DFT results

r²SCAN gives Cd3ZnS4 in P-43m (at 300 K) a frequency below which heat is carried in 100 nm grains (50%) of 50 cm-1 and a frequency below which heat is carried in 100 nm grains (90%) of 105 cm-1.